DFT results

According to DFT (PBE), LiLaTe2 [Pnma] has a volume of the unit cell of 499.2 Å³, a number of formula units Z of 4 and a volume per atom of 31.20 Å³.
At the DFT (r2SCAN) level, B3 BeSe shows a volume of the conventional unit cell (8 atoms) of 137.6 Å³ and a volume per atom of 17.19 Å³.
According to PET-OMat (a learned potential that was trained on PBE), at its own relaxed structure and not DFT's, CsCl-type ScAg has a volume of the unit cell of 40.60 Å³ and a number of atoms in the cell of 2.
According to optB88-vdW, Cd3Sb2P4 [P-43m] has a unit cell volume (9 atoms) of 248.4 Å³.
According to DFT (r2SCAN), monoclinic Ca3NiGe3 [C2/m] has a unit cell volume of 610.7 Å³ and a number of formula units Z of 4.
At the DFT (r2SCAN) level, orthorhombic CaPd2Sb [Pnma] shows a cell volume V (16 atoms) of 337.0 Å³.
At the DFT (PBE) level, Tb3BO6 [Cmc21] shows a unit cell volume of 506.0 Å³, a number of atoms in the cell of 40 and a volume per atom of 12.65 Å³.
At the MACE-MPA-0 (machine-learned potential) level, rhombohedral TiSi3O8 [R3m] shows a cell volume V (hexagonal axes, 36 atoms) of 682.9 Å³.
At the DFT (PBEsol) level, monoclinic Cr3FeAs4 [P2/m] shows a conventional cell volume (8 atoms) of 119.2 Å³.
According to MACE-MPA-0 (a learned potential that was trained on PBE), at its own relaxed structure and not DFT's, Heusler Mn2VGa has a cell volume of 200.5 Å³ and a number of atoms in the cell of 16.
According to DFT (r2SCAN), tetragonal SrCaTi2O6 [P4/mmm] has a unit cell volume of 117.3 Å³ and a number of formula units Z of 1.
At the DFT (PBEsol) level, orthorhombic InGa3Sb4 [Pmm2] shows a unit cell volume of 244.6 Å³ and a number of formula units Z of 1.
At the TM level, Cd2Hg2STe3 [P3m1] shows a cell volume (8 atoms) of 258.2 Å³ and a volume per atom of 32.28 Å³.
According to GAM, monoclinic La4Pt [P2/m] has a cell volume V of 191.2 Å³, a number of atoms in the cell of 5 and a volume per atom of 38.25 Å³.
According to DFT (PBEsol), GaN has a conventional cell volume of 46.06 Å³ and a number of formula units Z of 2.
At the DFT (r2SCAN) level, orthorhombic Gd2GeB2O8 [Pbcn] shows a cell volume V of 558.0 Å³, a number of formula units Z of 4 and a volume per atom of 10.73 Å³.
According to DFT (r2SCAN), tetragonal Sc3Hf2Si4 [P41212] has a unit cell volume of 664.2 Å³, a number of formula units Z of 4 and a volume per atom of 18.45 Å³.
According to MACE-MPA-0 (machine-learned potential), ScMoB2 [Amm2] has a cell volume V (8 atoms) of 92.46 Å³.
According to PET-OMat-S (machine-learned potential), tetragonal MnAlSi [P4/nmm] has a volume of the unit cell (Z = 2) of 83.62 Å³ and a volume per atom of 13.94 Å³.
According to DFT (r2SCAN), hexagonal Hf4OS [P63/mmc] has a volume of the conventional unit cell (Z = 2) of 207.4 Å³.
According to DFT (PBEsol), orthorhombic Li2O [Pnma] has a cell volume (12 atoms) of 91.28 Å³.
At the PET-OMat-S (machine-learned potential) level, monoclinic HfZrTi2Si4 [Pm] shows a conventional cell volume of 130.2 Å³ and a number of atoms in the cell of 8.
At the DFT (r2SCAN) level, Os2MnAl [Fm-3m] shows a volume of the conventional unit cell (Z = 4) of 212.2 Å³.
At the DFT (PBEsol) level, PbCaO2 [P-6m2] shows a unit cell volume of 61.59 Å³ and a number of formula units Z of 1.